SevenNet-0 (machine-learned potential) predicts that Nb2SrPbO6 (P4/mmm) has a volume of the unit cell (10 atoms) of 137.2 Å³. HSEsol gives GaCu3P2 (I-42d) a unit cell volume of 344.2 Å³, a number of formula units Z of 4 and a volume per atom of 14.34 Å³. r2SCAN meta-GGA predicts that Fe2CoSe4 (Pban) has a unit-cell volume (Z = 2) of 340.1 Å³ and a volume per atom of 24.29 Å³. DFT (PBEsol) predicts that Ni2Co3Mn3N2 (P4mm) has a unit cell volume (10 atoms) of 101.2 Å³. MACE-MPA-0 (machine-learned potential) gives SnGeO4 (Pmn2_1) a conventional cell volume of 133.6 Å³, a number of formula units Z of 2 and a volume per atom of 11.13 Å³. r2SCAN meta-GGA predicts that Au2CdGeS3Se (Cm) has a unit cell volume of 381.4 Å³, a number of atoms in the cell of 16 and a volume per atom of 23.84 Å³. HSE06+D3 gives Al5Sc3O12 (Ia-3d) a unit cell volume (160 atoms) of 1549 Å³. DFT (PBEsol) predicts that AuLiAt2 (P3m1) has a volume of the unit cell (Z = 1) of 140.8 Å³. r2SCAN meta-GGA gives Ag3Pt5 (R-3m) a unit-cell volume (hexagonal axes, Z = 3) of 379.3 Å³ and a volume per atom of 15.81 Å³. PET-OMAD-S (machine-learned potential) predicts that BiIn (P4_2/mnm) has a cell volume V of 321.4 Å³, a number of formula units Z of 4 and a volume per atom of 40.17 Å³. r2SCAN+rVV10 gives GaTlOSe (Pca2_1) a cell volume (Z = 4) of 351.4 Å³. r2SCAN meta-GGA gives MoRhP (P-62m) a conventional cell volume (9 atoms) of 122.4 Å³. HSE06+D3 predicts that S (C2/c) has a volume of the conventional unit cell of 216.5 Å³, a number of atoms in the cell of 8 and a volume per atom of 27.06 Å³. DFT (PBEsol) gives RuCoEuSi2 (I-4m2) a cell volume (10 atoms) of 158.7 Å³ and a volume per atom of 15.87 Å³. r2SCAN meta-GGA gives Ru2SrO4 (Cmmm) a volume of the conventional unit cell (Z = 2) of 205.2 Å³. r2SCAN meta-GGA predicts that FrOsF6 (R-3) has a volume of the conventional unit cell (hexagonal axes, Z = 3) of 449.4 Å³. BEEF-vdW gives AuAg5 (Pmmm) a cell volume (Z = 1) of 111.4 Å³ and a volume per atom of 18.56 Å³. MACE-MPA-0 (machine-learned potential) gives CsCl-type MnV a unit cell volume (Z = 1) of 23.77 Å³ and a volume per atom of 11.88 Å³. r2SCAN meta-GGA gives FeCeSi (P4/nmm) a unit cell volume (Z = 2) of 113.1 Å³ and a volume per atom of 18.85 Å³. CHGNet 0.3.0 (machine-learned potential) predicts that Sn (Cmce) (remark: doubtful: it relaxed to a cell whose proportions differ from the given one's by over 8%) has a volume of the unit cell (16 atoms) of 457.7 Å³ and a volume per atom of 28.61 Å³. DFT (PBEsol) gives B20 CoSi (P2_13) a volume of the conventional unit cell of 84.41 Å³ and a number of atoms in the cell of 8. PET-OMAD-S (machine-learned potential) predicts that Bi2Au3La3SbH3 (R3) has a unit-cell volume (hexagonal axes, Z = 3) of 753.9 Å³ and a volume per atom of 20.94 Å³. DFT (PBEsol) gives Cd3Zn2MgO6 (C2) a unit cell volume of 333.7 Å³ and a number of formula units Z of 2. SevenNet-0 (machine-learned potential) gives GaAlIn2Se6 (P1) a unit cell volume of 283.9 Å³ and a number of formula units Z of 1.